Calculated properties

GaMnSe₃ (Cmc2₁, #36) was studied in r²SCAN+rVV10 (remark: without LO-TO splitting), where its highest Γ-point phonon frequency equals 276 cm⁻¹. P-type carriers in wurtzite AlSb was studied in HSE06 with spin–orbit coupling, where its S (900 K, doping 1e+18 cm⁻³) equals 563 uV/K, its S (900 K, doping 1e+19 cm⁻³) equals 369 uV/K and its S (900 K, doping 1e+20 cm⁻³) equals 194 uV/K. Ca2PbSnCl8 (P2/m) was studied in r²SCAN+rVV10, where its V_zz(Ca) equals 1.04 ×10²¹ V/m², its asymmetry parameter η of the Ca EFG tensor equals 0.64, its absolute value of eQV_zz/h at the calcium nucleus equals 1.03 MHz, its highest Ca NQR frequency equals 0.210 MHz, its V_zz(Pb) equals -3.84 ×10²¹ V/m² and its asymmetry parameter η of the Pb EFG tensor equals 0.90. Within HSE06 with spin–orbit coupling, electron carriers in MgSr₂Ge₂O₇ melilite is found to have a S (900 K, doping 1e+18 cm⁻³) of -526 uV/K, a S (900 K, doping 1e+19 cm⁻³) of -330 uV/K and a S (900 K, doping 1e+20 cm⁻³) of -150 uV/K.